## rhombohedral Na2GeTeO6 (R3, rhombohedral)
DFT-r2SCAN results
crystal density: 4.74 g/cm³
energy above the convex hull of competing phases: -44 meV per atom
E_coh: 4.22 eV atom⁻¹

## tetragonal WVCsO6 (P4_1, tetragonal)
DFT-r2SCAN results
crystal density: 5.78 g/cm³
energy above the convex hull of competing phases: -2 meV per atom
E_coh: 5.85 eV atom⁻¹